{"formula": "C9H8BrNO2", "sg": "P-1, No. 2", "xc": "r2SCAN+D4", "hole effective mass (harmonic mean over directions) [m_0]": 1.814}
{"formula": "KCdSb", "sg": "P4/nmm", "xc": "HSE06 + SOC", "thermoelectric power of the undoped crystal parallel to the a axis at 300 K [uV/K]": -94, "thermoelectric power of the undoped crystal parallel to the a axis at 600 K [uV/K]": -83, "thermoelectric power of the undoped crystal parallel to the a axis at 900 K [uV/K]": -70}
{"formula": "Cs2LiCuCl6", "sg": "I4/mmm, No. 139", "xc": "r2SCAN+rVV10 shifted to the HSE06 gap", "theoretical energy difference ΔE (absorption onset minus band gap) [eV]": 0.13, "photon energy hν at the 10 per micron onset of direct absorption [eV]": 1.70, "η_max of an ideal 0.5 μm thick solar cell (direct transitions only) [%]": 26.1}
{"formula": "Lu2Ni4InSi3", "sg": "P-4m2", "xc": "SevenNet-l3i5 (machine-learned potential)", "stiffness matrix element C44 [GPa]": 39.89, "Poisson's ratio from the Hill-averaged bulk and shear moduli": 0.371, "longitudinal wave speed cL in a polycrystal [km/s]": 4.692, "vt (polycrystal) [km/s]": 2.123, "Debye temperature (elastic) [K]": 286.4}
{"formula": "Al(111) on top of YAlO3(001)", "xc": "r2SCAN+rVV10", "separation between the metal and substrate slabs [Å]": 1.90}
{"formula": "Ti6PtAl2", "sg": "P-62m, No. 189", "xc": "r2SCAN", "elastic stiffness constant C11 [GPa]": 226, "elastic stiffness constant C12 [GPa]": 110, "elastic stiffness constant C13 [GPa]": 79.6, "elastic stiffness constant C33 [GPa]": 207, "elastic stiffness constant C44 [GPa]": 75.8}
{"formula": "AgCu5", "sg": "P4/mmm, No. 123", "case": "at 20 GPa", "xc": "BEEF-vdW", "electronic density of states near the Fermi level (within about 0.2 eV) [states/eV per atom]": 0.284}
{"formula": "CdBeS2", "sg": "Pna2_1, No. 33", "case": "at a temperature of 600 K", "xc": "r2SCAN", "κL along a in a single 100 nm grain [W/m·K]": 1.7, "intragrain lattice thermal conductivity along b for a grain size of 100 nm [W/m·K]": 1.9, "κL along c in a single 100 nm grain [W/m·K]": 1.9}
{"formula": "Sr3RhO5", "sg": "P-1, No. 2", "xc": "r2SCAN", "remark": "the magnetic order is undecided", "net spin moment [μB/atom]": 0.07}
{"formula": "La(0001) [P6_3/mmc] deposited on BeO(11-20) [P6_3mc]", "xc": "r2SCAN+rVV10", "shortest nearest-neighbour distance across the interface [Å]": 2.49, "interface dipole Δ [eV]": 0.413}
{"formula": "CrGeON", "sg": "Pmc2_1, No. 26", "xc": "r2SCAN", "E_hull [meV per atom]": 569, "cohesive energy (E_coh) [eV/atom]": 4.39, "theoretical density [g/cm^3]": 4.73}
{"formula": "cubic nickel oxide", "case": "start: HSE06", "xc": "spin-polarised G0W0@HSE06", "energy of the lowest unoccupied d state relative to the CBM (G0W0 on HSE06) [eV]": 0.52}